Calculated properties

With DFT-r2SCAN, we obtain for ZrCu₄Al (P6/mmm) a λ_dip (reflectance) of 510 nm and a reflectance at the dip of 42 %.